Computed values

| Crystal | Symmetry | Theory | Result |
|---|---|---|---|
| POBr | P4/nmm | rev-vdW-DF2 | unit cell volume 97.46 Å³; number of atoms in the cell 6 |
| SrCuZnGe2 | I-4m2 | vdW-DF-C09 | unit cell volume 189.6 Å³; number of formula units Z 2 |